DFT results

r2SCAN+rVV10 predicts that silver metagermanate in P4<sub>2</sub>/n, tetragonal has a cell volume V (Z = 8) of 685.0 Å³.
PET-OMAD-S (machine-learned potential) gives MoN<sub>2</sub>V in P-6m2, hexagonal a cell volume V (4 atoms) of 36.49 Å³.
DFT (r2SCAN) gives YBiAl2S6 in Pmn21 a cell volume V of 408.4 Å³ and a number of formula units Z of 2.
MACE-MPA-0 (machine-learned potential) predicts that high-pressure hexagonal lithium carbonate has a cell volume V of 101.8 Å³ and a number of atoms in the cell of 12.
hybrid DFT (HSE06) gives AlHfNiPd in F-43m, cubic a cell volume V of 243.2 Å³ and a number of formula units Z of 4.
r2SCAN+U+rVV10 predicts that vanadium monoxide in P-6m2, hexagonal has a cell volume V (16 atoms) of 159.4 Å³ and a volume per atom of 9.960 Å³.
DFT (r2SCAN) gives F<sub>4</sub>La<sub>2</sub>S<sub>2</sub>Sr in I4/mmm, tetragonal a cell volume V of 325.8 Å³ and a number of atoms in the cell of 18.
PET-OMat-S (machine-learned potential) predicts that B<sub>2</sub>Fe<sub>2</sub>NiPt in Fmm2, orthorhombic has a cell volume V of 237.1 Å³ and a number of atoms in the cell of 24.